manganese gallium boride Mn2GaB6 (R-3m, No. 166); r2SCAN+rVV10; conventional cell volume (hexagonal axes, Z = 3) 234.8 Å³